DFT results

ScTaRu₂ [Pmma, #51]
functional: DFT-r2SCAN
Vzz(Sc): -0.91 ×10²¹ V/m²
ηQ(Sc): 0.56
magnitude of the Sc quadrupole coupling constant: 4.83 MHz
highest Sc NQR frequency: 1.00 MHz
Vzz(Ta): 6.40 ×10²¹ V/m²
ηQ(Ta): 0.24

MnAu4 [I4/m]
functional: DFT-r2SCAN
Vzz(Mn): -0.61 ×10²¹ V/m²
ηQ(Mn): 0.00
magnitude of the Mn quadrupole coupling constant: 4.89 MHz
highest Mn NQR frequency: 1.47 MHz

SrAuGa [Imm2]
functional: DFT-r2SCAN
Vzz(Ga): 0.91 ×10²¹ V/m²
ηQ(Ga): 0.06
magnitude of the Ga quadrupole coupling constant: 3.75 MHz
highest Ga NQR frequency: 1.88 MHz

CsSrCu₂Cl₆ [P-1, #2]
functional: r2SCAN+U+rVV10
Vzz(Cs): 3.12 ×10²¹ V/m²
ηQ(Cs): 0.89
magnitude of the Cs quadrupole coupling constant: 0.259 MHz
highest Cs NQR frequency: 0.051 MHz
Vzz(Sr): -1.49 ×10²¹ V/m²
ηQ(Sr): 0.56

AgSbTe2 [R-3m]
functional: r2SCAN+rVV10
Vzz(Ag): 0.42 ×10²¹ V/m²
ηQ(Ag): 0.00
Vzz(Sb): -0.15 ×10²¹ V/m²
ηQ(Sb): 0.00
magnitude of the Sb quadrupole coupling constant: 1.99 MHz
highest Sb NQR frequency: 0.597 MHz

CaBiIrO6 [P-31c]
functional: DFT-r2SCAN
Vzz(O): 8.79 ×10²¹ V/m²
ηQ(O): 0.42
magnitude of the O quadrupole coupling constant: 5.44 MHz
highest O NQR frequency: 1.58 MHz

Mg₂Zn₆Ga [P-3m1, #164]
functional: DFT-r2SCAN
Vzz(Mg): 0.76 ×10²¹ V/m²
ηQ(Mg): 0.00
magnitude of the Mg quadrupole coupling constant: 3.64 MHz
highest Mg NQR frequency: 1.09 MHz
Vzz(Zn): -1.50 ×10²¹ V/m²
ηQ(Zn): 0.19

Tl₆TeO₁₂ [R-3, #148]
functional: DFT-r2SCAN
Vzz(Tl): -32.2 ×10²¹ V/m²
ηQ(Tl): 0.22
Vzz(Te): 1.33 ×10²¹ V/m²
ηQ(Te): 0.00

BaMnBr₅ [C2/c, #15]
functional: r2SCAN+U+rVV10
Vzz(Ba): 4.31 ×10²¹ V/m²
ηQ(Ba): 0.34
magnitude of the Ba quadrupole coupling constant: 24.6 MHz
highest Ba NQR frequency: 12.5 MHz
Vzz(Mn): 3.15 ×10²¹ V/m²
ηQ(Mn): 0.13

Bi2SbS4I [C2/m]
functional: r2SCAN+rVV10
Vzz(Bi): 21.4 ×10²¹ V/m²
ηQ(Bi): 0.72
magnitude of the Bi quadrupole coupling constant: 219 MHz
highest Bi NQR frequency: 34.9 MHz
Vzz(Sb): -4.68 ×10²¹ V/m²
ηQ(Sb): 0.41

KTiS₂ [R3m, #160]
functional: DFT-r2SCAN
Vzz(K): -4.02 ×10²¹ V/m²
ηQ(K): 0.00
magnitude of the K quadrupole coupling constant: 5.87 MHz
highest K NQR frequency: 2.93 MHz
Vzz(Ti): -1.10 ×10²¹ V/m²
ηQ(Ti): 0.00

L12-ordered Fe₃Pt
functional: DFT-r2SCAN
Vzz(Fe): -0.89 ×10²¹ V/m²
ηQ(Fe): 0.00
Vzz(Pt): 0.00 ×10²¹ V/m²

Sc₄Ru₃Al [P4/mmm, #123]
functional: DFT-r2SCAN
Vzz(Sc): -1.15 ×10²¹ V/m²
ηQ(Sc): 0.28
magnitude of the Sc quadrupole coupling constant: 6.11 MHz
highest Sc NQR frequency: 1.30 MHz
Vzz(Al): -0.21 ×10²¹ V/m²
ηQ(Al): 0.00

Cu5CdBr12 [C2/m]
functional: r2SCAN+U+rVV10
Vzz(Cd): 12.5 ×10²¹ V/m²
ηQ(Cd): 0.11

Rb₂BeI₄ [P2₁/m, #11]
functional: r2SCAN+rVV10
Vzz(Be): 0.08 ×10²¹ V/m²
ηQ(Be): 0.53
magnitude of the Be quadrupole coupling constant: 0.102 MHz
highest Be NQR frequency: 0.053 MHz

Y₆AuSe₂S₃ [C2/m, #12]
functional: DFT-r2SCAN
Vzz(Se): 2.73 ×10²¹ V/m²
ηQ(Se): 0.03

trirutile magnesium tantalate
functional: DFT-r2SCAN
Vzz(Mg): 0.49 ×10²¹ V/m²
ηQ(Mg): 0.82
magnitude of the Mg quadrupole coupling constant: 2.37 MHz
highest Mg NQR frequency: 0.645 MHz
Vzz(Ta): -10.5 ×10²¹ V/m²
ηQ(Ta): 0.98

SrCuIn₆ [P4/mmm, #123]
functional: DFT-r2SCAN
Vzz(Sr): 1.92 ×10²¹ V/m²
ηQ(Sr): 0.00
magnitude of the Sr quadrupole coupling constant: 14.1 MHz
highest Sr NQR frequency: 2.36 MHz
Vzz(Cu): 0.42 ×10²¹ V/m²
ηQ(Cu): 0.00

CsVMo₂O₈ [P-3m1, #164]
functional: r2SCAN+U
Vzz(Cs): -3.19 ×10²¹ V/m²
ηQ(Cs): 0.01
magnitude of the Cs quadrupole coupling constant: 0.265 MHz
highest Cs NQR frequency: 0.057 MHz
Vzz(V): 7.85 ×10²¹ V/m²
ηQ(V): 0.08

CaAgAu₂Zn₄ [R-3m, #166]
functional: DFT-r2SCAN
Vzz(Ca): -0.57 ×10²¹ V/m²
ηQ(Ca): 0.00
magnitude of the Ca quadrupole coupling constant: 0.562 MHz
highest Ca NQR frequency: 0.120 MHz
Vzz(Ag): 0.98 ×10²¹ V/m²
ηQ(Ag): 0.00

RbCu₂CrS₄ [Ama2, #40]
functional: DFT-r2SCAN
Vzz(Rb): -1.59 ×10²¹ V/m²
ηQ(Rb): 0.75
magnitude of the Rb quadrupole coupling constant: 5.12 MHz
highest Rb NQR frequency: 2.79 MHz

Zr6MnSi2 [P-62m]
functional: DFT-r2SCAN
Vzz(Mn): 2.58 ×10²¹ V/m²
ηQ(Mn): 0.00
magnitude of the Mn quadrupole coupling constant: 20.6 MHz
highest Mn NQR frequency: 6.17 MHz
Vzz(Si): 1.75 ×10²¹ V/m²
ηQ(Si): 0.00

SrZn₂Ga₅ [Immm, #71]
functional: DFT-r2SCAN
Vzz(Sr): 2.02 ×10²¹ V/m²
ηQ(Sr): 0.19
magnitude of the Sr quadrupole coupling constant: 14.9 MHz
highest Sr NQR frequency: 2.47 MHz
Vzz(Zn): 2.79 ×10²¹ V/m²
ηQ(Zn): 0.36

TaTeSe [P2₁/m, #11]
functional: r2SCAN+rVV10
Vzz(Se): -2.74 ×10²¹ V/m²
ηQ(Se): 0.83